Calculated properties

r2SCAN+rVV10 gives hexagonal Hf3Ru3As2Te (P-62m) a volume of the unit cell of 151.0 Å³ and a number of formula units Z of 1.
r2SCAN+SOC gives trigonal Ta2Ti2Cu3 (P3m1) a volume of the conventional unit cell of 102.8 Å³ and a number of atoms in the cell of 7.
PET-OMAD-S (machine-learned potential) gives BaCdW2O8 (I-4m2) a cell volume (24 atoms) of 402.2 Å³.
r2SCAN meta-GGA predicts that tetragonal LaRu2Ga2 (I4/mmm) has a unit cell volume of 188.2 Å³ and a number of formula units Z of 2.
MACE-MPA-0+D3(BJ) (machine-learned potential) gives Zr2N2O (Cm) a unit-cell volume of 368.2 Å³ and a number of formula units Z of 6.
r2SCAN meta-GGA gives orthorhombic SrAg2Al10 (Fmmm) a unit cell volume (Z = 4) of 944.3 Å³.
HSE06 hybrid DFT predicts that orthorhombic PbCuO2 (Cmmm) has a cell volume (16 atoms) of 222.6 Å³.
r2SCAN+rVV10 predicts that trigonal Ni2InGa2 (P-3m1) has a unit cell volume of 74.63 Å³ and a number of atoms in the cell of 5.
r2SCAN+rVV10 predicts that tetragonal ZrAsS (P4/nmm) has a volume of the unit cell (Z = 2) of 109.3 Å³.
r2SCAN meta-GGA predicts that Al2SiB2 (P63mc) has a volume of the conventional unit cell (10 atoms) of 126.3 Å³.
r2SCAN+rVV10 gives CsTbZnSe3 (Cmcm) a volume of the unit cell of 712.8 Å³ and a number of formula units Z of 4.
PBE+D3(BJ) gives hexagonal W3ReS8 (P-6m2) a cell volume (Z = 1) of 207.1 Å³.